Calculated properties

r2SCAN+rVV10 predicts that CaCrTeO6 in #163 has a cell volume V (18 atoms) of 222.7 Å³. PBEsol gives ScHfIrCu in #216 a cell volume V of 265.4 Å³ and a number of atoms in the cell of 16. PET-OMat-S (machine-learned potential) gives MgHgSn2As3P in P1 a cell volume V of 226.7 Å³ and a number of atoms in the cell of 8. PBEsol gives Ba2SbNbO6 in #12 a cell volume V (20 atoms) of 301.3 Å³.